At the r2SCAN level, CrNi6Rh2 (space group C2/m) shows a plasma frequency of 4.36 eV, a rms Fermi velocity of 2.65 ×10⁵ m/s, a resistivity times mean free path of 7.96 ×10⁻¹⁶ Ω m², a lowest plasma frequency of 3.94 eV, a highest plasma frequency of 4.65 eV and a resistivity times mean free path along best axis of 7.47 ×10⁻¹⁶ Ω m².
At the r2SCAN level, CaLaMg14 (space group P-6m2) shows a plasma frequency of 3.10 eV, a rms Fermi velocity of 4.91 ×10⁵ m/s, a resistivity times mean free path of 27.7 ×10⁻¹⁶ Ω m², a lowest plasma frequency of 2.27 eV, a highest plasma frequency of 3.45 eV and a resistivity times mean free path along best axis of 23.7 ×10⁻¹⁶ Ω m².
According to r2SCAN, NiRuY3 (space group Pmmn) has a plasma frequency of 2.70 eV, a rms Fermi velocity of 2.89 ×10⁵ m/s, a resistivity times mean free path of 20.6 ×10⁻¹⁶ Ω m², a lowest plasma frequency of 2.43 eV, a highest plasma frequency of 2.86 eV and a resistivity times mean free path along best axis of 18.3 ×10⁻¹⁶ Ω m².
According to r2SCAN, NbCo5 (space group F-43m) has a plasma frequency of 3.08 eV, a rms Fermi velocity of 2.20 ×10⁵ m/s, a resistivity times mean free path of 14.7 ×10⁻¹⁶ Ω m² and a spin polarisation of current of 55 %.
According to r2SCAN, NbTi2 (space group Pmmn) has a plasma frequency of 2.76 eV, a rms Fermi velocity of 2.45 ×10⁵ m/s, a resistivity times mean free path of 17.5 ×10⁻¹⁶ Ω m², a lowest plasma frequency of 2.61 eV, a highest plasma frequency of 2.89 eV and a resistivity times mean free path along best axis of 16.3 ×10⁻¹⁶ Ω m².
According to r2SCAN, CoMnTi (space group Imma) has a plasma frequency of 3.32 eV, a rms Fermi velocity of 3.31 ×10⁵ m/s, a resistivity times mean free path of 16.4 ×10⁻¹⁶ Ω m², a lowest plasma frequency of 3.02 eV, a highest plasma frequency of 3.58 eV and a resistivity times mean free path along best axis of 14.5 ×10⁻¹⁶ Ω m².
At the r2SCAN+rVV10 level, Ba2Y3Se6 (space group C2/m) shows a plasma frequency of 2.48 eV, a rms Fermi velocity of 5.15 ×10⁵ m/s, a resistivity times mean free path of 42.0 ×10⁻¹⁶ Ω m², a lowest plasma frequency of 2.28 eV, a highest plasma frequency of 2.65 eV and a resistivity times mean free path along best axis of 37.0 ×10⁻¹⁶ Ω m².
At the r2SCAN level, AsPd2Sn (space group P21/c) shows a plasma frequency of 4.42 eV, a rms Fermi velocity of 5.98 ×10⁵ m/s, a resistivity times mean free path of 15.8 ×10⁻¹⁶ Ω m², a lowest plasma frequency of 4.17 eV, a highest plasma frequency of 4.75 eV and a resistivity times mean free path along best axis of 13.8 ×10⁻¹⁶ Ω m².
According to r2SCAN, Ca2GeN2 (space group Cmce) has a plasma frequency of 0.79 eV, a rms Fermi velocity of 3.51 ×10⁵ m/s, a resistivity times mean free path of 300 ×10⁻¹⁶ Ω m², a lowest plasma frequency of 0.27 eV, a highest plasma frequency of 1.17 eV and a resistivity times mean free path along best axis of 147 ×10⁻¹⁶ Ω m².
According to r2SCAN, AmH4Mg (space group Cmc21) has a plasma frequency of 0.75 eV, a rms Fermi velocity of 1.86 ×10⁵ m/s, a resistivity times mean free path of 175 ×10⁻¹⁶ Ω m², a lowest plasma frequency of 0.53 eV, a highest plasma frequency of 0.93 eV and a resistivity times mean free path along best axis of 122 ×10⁻¹⁶ Ω m².
At the r2SCAN+rVV10 level, Bi10Se3 (space group R-3m) shows a plasma frequency of 1.20 eV, a rms Fermi velocity of 5.21 ×10⁵ m/s, a resistivity times mean free path of 194 ×10⁻¹⁶ Ω m², a lowest plasma frequency of 1.02 eV, a highest plasma frequency of 1.28 eV and a resistivity times mean free path along best axis of 176 ×10⁻¹⁶ Ω m².
According to r2SCAN, RbPtSi (space group Cmce) has a plasma frequency of 3.18 eV, a rms Fermi velocity of 7.19 ×10⁵ m/s, a resistivity times mean free path of 36.1 ×10⁻¹⁶ Ω m², a lowest plasma frequency of 0.49 eV, a highest plasma frequency of 3.94 eV and a resistivity times mean free path along best axis of 23.7 ×10⁻¹⁶ Ω m².